When SrGaAlSe4 (P4/nbm) is calculated with r²SCAN+rVV10, the vibrational entropy (50 K) is 33.6 J/(mol K), the vibrational entropy (100 K) is 94.5 J/(mol K), the vibrational entropy (200 K) is 187.6 J/(mol K), the vibrational entropy (298 K) is 249.9 J/(mol K), the vibrational entropy (600 K) is 367.5 J/(mol K) and the vibrational entropy (1000 K) is 455.7 J/(mol K).
We ran DFT-r2SCAN on Sr3Ag3Al2 (Pnma) and found that its energy above hull is 16 meV/atom, its cohesive energy is 2.93 eV/atom, its states at Fermi level is 0.56 per eV per atom, its unenhanced Sommerfeld coefficient is 10.56 mJ/(mol K²) and its density is 4.85 g/cm³.
When indium thiobromide (InSBr) (Pbca) is calculated with r²SCAN+rVV10, harmonic, at constant volume (remark: relaxed again to a c axis 18% shorter than its try's), the harmonic heat capacity at 298 K by r2SCAN is 69.9 J/(mol K).
When AgMg2InS4 (I-42m) is calculated with DFT-r2SCAN, the isochoric heat capacity (50 K) is 53.6 J/(mol K), the isochoric heat capacity (100 K) is 104.0 J/(mol K), the isochoric heat capacity (200 K) is 160.0 J/(mol K), the isochoric heat capacity (298 K) is 180.0 J/(mol K), the isochoric heat capacity (600 K) is 194.4 J/(mol K) and the isochoric heat capacity (1000 K) is 197.6 J/(mol K).
We ran DFT-r2SCAN on Sc6GeSe3S2 (C2/m) and found that its energy above hull is 19 meV/atom, its cohesive energy is 5.27 eV/atom, its states at Fermi level is 0.45 per eV per atom, its unenhanced Sommerfeld coefficient is 12.7 mJ/(mol K²) and its density is 4.54 g/cm³.
We ran r²SCAN, harmonic, at constant volume on Hf7B4C4 (Immm) and found that its harmonic heat capacity at 298 K by r2SCAN is 276 J/(mol K).
When MnSi(BO3)2 (R-3) is calculated with r²SCAN+U, the isochoric heat capacity (50 K) is 9 J/(mol K), the isochoric heat capacity (100 K) is 39 J/(mol K), the isochoric heat capacity (200 K) is 99 J/(mol K), the isochoric heat capacity (298 K) is 142 J/(mol K), the isochoric heat capacity (600 K) is 205 J/(mol K) and the isochoric heat capacity (1000 K) is 231 J/(mol K).
When V3Cr2Co (P4/mmm) is calculated with DFT-r2SCAN, the energy above hull is 63 meV/atom, the cohesive energy is 4.33 eV/atom, the states at Fermi level is 0.81 per eV per atom, the unenhanced Sommerfeld coefficient is 11.40 mJ/(mol K²) and the density is 7.08 g/cm³.
We ran DFT-r2SCAN on RbRuOsO6 (Imma) and found that its energy above hull is 26 meV/atom, its cohesive energy is 4.88 eV/atom, its states at Fermi level is 0.22 per eV per atom, its unenhanced Sommerfeld coefficient is 4.59 mJ/(mol K²), its density is 6.09 g/cm³ and its formation energy with spin-orbit coupling is -1.308 eV/atom.
When Ta9Te8 (P1) is calculated with DFT-r2SCAN, the energy above hull is 71 meV/atom, the cohesive energy is 5.57 eV/atom, the states at Fermi level is 0.39 per eV per atom, the unenhanced Sommerfeld coefficient is 15.8 mJ/(mol K²), the density is 10.79 g/cm³ and the formation energy with spin-orbit coupling is -0.281 eV/atom.
When amorphous As32Ge31Te37 is calculated with r²SCAN+rVV10 (remark: a learned potential made the glass), the vibrational entropy at 300 K is 5.10 k_B per atom and the zero-point energy is 24.3 meV/atom.
We ran PBEsol+DMFT on V4Co3Os (Im-3m) and found that its electronic heat capacity coefficient γ is 116.80 mJ/(mol K²).
When MgCa2S3 (Immm) is calculated with DFT-PBEsol, the lowest optical phonon at the zone centre (negative if imaginary) is 105.0 cm⁻¹, the mean linear thermal expansion coefficient at 300 K is 15.42 10⁻⁶/K, the mean Grüneisen parameter at 300 K is 1.663, the heat capacity at constant pressure at 300 K is 140.58 J/(mol K) and the entropy at 298.15 K is 168.24 J/(mol K).
We ran r²SCAN+rVV10 on LiPu2Cl8 (C2/m) and found that its energy above hull is 26 meV/atom, its cohesive energy is 4.03 eV/atom, its states at Fermi level is 0.51 per eV per atom, its unenhanced Sommerfeld coefficient is 13.3 mJ/(mol K²), its density is 4.86 g/cm³ and its formation energy with spin-orbit coupling is -2.256 eV/atom.
We ran r²SCAN, harmonic, at constant volume on ScAg2In4 (P4/mmm) (element: Ag, at: R) and found that its harmonic heat capacity at 298 K by r2SCAN is 170.1 J/(mol K).
When YMgZr2Ir4 (R-3m) is calculated with DFT-r2SCAN, the energy above hull is 79 meV/atom, the cohesive energy is 6.52 eV/atom, the states at Fermi level is 0.39 per eV per atom, the unenhanced Sommerfeld coefficient is 7.36 mJ/(mol K²), the density is 12.5 g/cm³ and the formation energy with spin-orbit coupling is -0.788 eV/atom.
We ran DFT-r2SCAN on Y2Sc3Pd4Si6 (Immm) and found that its energy above hull is 40 meV/atom, its cohesive energy is 5.28 eV/atom, its states at Fermi level is 0.29 per eV per atom, its unenhanced Sommerfeld coefficient is 10.1 mJ/(mol K²) and its density is 5.70 g/cm³.
We ran DFT-r2SCAN on HfCoZn2 (Pmmn) and found that its energy above hull is 61 meV/atom, its cohesive energy is 3.70 eV/atom, its states at Fermi level is 0.43 per eV per atom, its unenhanced Sommerfeld coefficient is 4.04 mJ/(mol K²), its density is 10.48 g/cm³ and its formation energy with spin-orbit coupling is -0.190 eV/atom.
We ran r²SCAN+rVV10 on Sr3BiN (P63/mmc) and found that its isochoric heat capacity (50 K) is 54.0 J/(mol K), its isochoric heat capacity (100 K) is 85.5 J/(mol K), its isochoric heat capacity (200 K) is 108.5 J/(mol K), its isochoric heat capacity (298 K) is 116.0 J/(mol K), its isochoric heat capacity (600 K) is 122.5 J/(mol K) and its isochoric heat capacity (1000 K) is 124.0 J/(mol K).
We ran PBEsol+DMFT at 600 K with a fixed double counting on C15b CaMgNi4 and found that its magnetic ions' share of the states at the poorer edge of the gap by DMFT, taken as 0 if there is no gap or a wide band sets it is 0.00 % and its electronic heat capacity coefficient by DMFT is 27.42 mJ/(mol K²).
We ran DFT-r2SCAN on UAu2Al2 (P4/nmm) and found that its energy above hull is 0.0 meV/atom, its cohesive energy is 4.43 eV/atom, its states at Fermi level is 0.62 per eV per atom, its unenhanced Sommerfeld coefficient is 7.35 mJ/(mol K²), its density is 11.44 g/cm³ and its formation energy with spin-orbit coupling is -0.563 eV/atom.
When Cu8Se3S3 (R-3m) is calculated with DFT-r2SCAN, the energy above hull is 75 meV/atom, the cohesive energy is 3.56 eV/atom, the states at Fermi level is 0.25 per eV per atom, the unenhanced Sommerfeld coefficient is 8.4 mJ/(mol K²) and the density is 5.74 g/cm³.
We ran DFT-r2SCAN on SrHCl (P4/nmm) and found that its vibrational entropy (50 K) is 8.1 J/(mol K), its vibrational entropy (100 K) is 27.6 J/(mol K), its vibrational entropy (200 K) is 57.3 J/(mol K), its vibrational entropy (298 K) is 77.7 J/(mol K), its vibrational entropy (600 K) is 120.3 J/(mol K) and its vibrational entropy (1000 K) is 156.0 J/(mol K).
We ran DFT-r2SCAN on Hf3ZrN (Cm) and found that its energy above hull is 39 meV/atom, its cohesive energy is 6.72 eV/atom, its states at Fermi level is 0.30 per eV per atom, its unenhanced Sommerfeld coefficient is 3.60 mJ/(mol K²), its density is 11.31 g/cm³ and its formation energy with spin-orbit coupling is -0.809 eV/atom.